First-principles data

[r2SCAN] wurtzite-stannite Cu2HgGeS4 (Pmn21): electron polaron coupling constant α = 0.259, stabilisation energy of the electron polaron = 5.7 meV, polaron-renormalized electron effective mass = 0.098 m₀, hole polaron coupling constant (Froehlich alpha) = 0.654, E_bind of the hole polaron = 15 meV, mean energy of the longitudinal polar phonons = 22 meV
[r2SCAN+SOC] LaY₂In₃Te₆ (C2/m, No. 12) (remark: The undoped crystal's own electrons and holes change the coefficient by 10 μV/K or more up to 10¹⁸ per cm³ at 300 K, up to 10¹⁹ at 600 K and up to 10¹⁹ at 900 K, and the second set's often at heavier doping and lower temperature too. Those values hang on the gap, and on giving electrons and holes the same relaxation time. r2SCAN usually makes a gap too narrow. HSE06 gives these bands a gap of 0.28 eV): electrical conductivity divided by relaxation time (undoped, third-best conducting axis, 300 K) = 0.075 ×10¹⁸ per Ω m s, electrical conductivity divided by relaxation time (undoped, third-best conducting axis, 600 K) = 1.0 ×10¹⁸ per Ω m s, electrical conductivity divided by relaxation time (undoped, third-best conducting axis, 900 K) = 2.8 ×10¹⁸ per Ω m s
[r2SCAN+rVV10] Y₅AlBi₂ (Pnma, No. 62): theoretical band gap including spin-orbit coupling = 0.00 eV
[r2SCAN] Y₂Rh₅Zn₂In (P4/mbm, No. 127): perceptual lightness L* = 78, CIELAB red-green coordinate a* = 2, color parameter b* = 8, CIE 1976 a,b chroma = 8